When AuPd$_6$Ba$_2$Ge (space group C2/m) is calculated with DFT-r2SCAN, the electrons per atom (filled shells, Ge 4s) is 1.5, the band centre from the Fermi level (filled shells, Ge 4s) is -9.17 eV, the electrons per atom (filled shells, Ge 4p) is 2.8 and the band centre from the Fermi level (filled shells, Ge 4p) is -3.44 eV.
We ran v2-sregTM on a PdNbZr$_2$(110) slab (space group P4/mmm) (film thickness 9.5 Å) and found that its density of states within about 0.2 eV of the Fermi level is 1.228 states/eV per atom.
We ran DFT-HSE06 on a HfTe(11$\bar{2}$0) slab (space group P$\bar{6}$m2) (film thickness 5.5 Å) and found that its density of states within about 0.2 eV of the Fermi level is 0.528 states/eV per atom.
When Cl4ReSTe (space group I-4) is calculated with r2SCAN+rVV10, the band centre from the valence band top (filled shells, S 3p) is -3.79 eV, the electrons per atom (filled shells, Cl 3p) is 5.4 and the band centre from the valence band top (filled shells, Cl 3p) is -2.31 eV.